[PET-OMat-S (machine-learned potential)] cubic Hf1 Li1 Pb1 Rh1 in No. 216: enthalpy of formation = -0.47 eV per atom
[r²SCAN] monoclinic O3 Tb2 in No. 12: enthalpy of formation = -3.85 eV per atom [measured: O3 Tb2 (cubic, Ia-3): formation enthalpy -1865.2 kJ/mol (298 K)]
[r²SCAN] vacancy-ordered double perovskite Cs2TeBr6 in Fm-3m: enthalpy of formation = -1.25 eV per atom
[PBEsol] tetragonal Mo1 O4 Sr1 in No. 141: enthalpy of formation = -2.61 eV per atom [measured: Mo1 O4 Sr1 (I41/a): formation enthalpy -371.3 kcal/mol, or -2.684 eV/atom (298 K)]
[MACE-MPA-0 (machine-learned potential)] trigonal Ge3 Si2 Sn3 in No. 156: enthalpy of formation = 0.08 eV per atom
[r²SCAN] Gd2ThMg in P4/mmm: enthalpy of formation = -0.03 eV per atom
[r2SCAN+U] triclinic As4 Cd3 Cu2 O16 in No. 1: enthalpy of formation = -1.24 eV per atom
[r2SCAN+rVV10] tetragonal I2 La2 Mg1 N2 in No. 139: enthalpy of formation = -1.59 eV per atom
[r²SCAN] monoclinic Cd1 Cu2 Ge1 S2 Te2 in No. 5: enthalpy of formation = -0.35 eV per atom
[WC] tetragonal Br3 Cs1 Cu1 in No. 139 (remark: doubtful: it includes the strain energy of another functional's geometry): enthalpy of formation = -1.06 eV per atom
[HSE06] cubic Cu1 Mg1 Pd2 in No. 225: enthalpy of formation = -0.63 eV per atom
[r²SCAN] monoclinic Ba1 La2 O4 in No. 10: enthalpy of formation = -3.25 eV per atom
[r2SCAN+U] Na3ScMo2O6 in C2/m: enthalpy of formation = -2.39 eV per atom
[r2SCAN+rVV10] orthorhombic K2 O1 Se3 U1 in No. 71: enthalpy of formation = -1.74 eV per atom
[r2SCAN+U] Cs2LiWF6 in Pmmn: enthalpy of formation = -2.90 eV per atom
[SOGGA] trigonal Al4 Cu2 Ir1 Ru1 in No. 156: enthalpy of formation = -0.35 eV per atom
[HSE06] monoclinic Ga1 P1 Si1 Sr2 in No. 11 (remark: doubtful: it includes the strain energy of another functional's geometry): enthalpy of formation = -0.70 eV per atom
[r2SCAN+rVV10] monoclinic B1 Rb3 S3 in No. 14: enthalpy of formation = -1.23 eV per atom
[vdW-DF-C09] ZrTiF6 in Fm-3m (remark: not the ground state; doubtful: it includes the strain energy of another functional's geometry): enthalpy of formation = -3.53 eV per atom
[r²SCAN] tetragonal As1 P1 Sc1 Zr1 in No. 123: enthalpy of formation = -1.54 eV per atom
[r2SCAN+rVV10] hexagonal At3 Cs1 Mg1 in No. 194: enthalpy of formation = -1.23 eV per atom
[r²SCAN] triclinic Co1 N4 Sc2 V1 in No. 2: enthalpy of formation = -1.31 eV per atom
[r2SCAN+U] RbCrReO6 in C2: enthalpy of formation = -1.95 eV per atom
[r²SCAN] CrIrSi2 in Pmn21: enthalpy of formation = -0.43 eV per atom